With DFT (LDA), we obtain for AlCTaZr (P63mc) (on the lattice of TiTaAlC) a density of states within about 0.2 eV of the Fermi level of 0.281 states/eV per atom.
Calculations on Pb2MgZnTe4 (Pmmm) with OFR2 yield a density of states within about 0.2 eV of the Fermi level of 0.217 states/eV per atom.
Calculations on Ba3Ge2B6O16 (P-1) with DFT (r2SCAN) yield an electron Frohlich coupling of 3.17, an electron polaron binding of 177 meV, an electron polaron mass of 1.3 m_e, a hole Frohlich coupling of 9.54 and a mean longitudinal polar phonon of 53 meV.
With DFT (r2SCAN), we obtain for EuCo2B2 (I4/mmm) a formation energy of -0.37 eV per atom.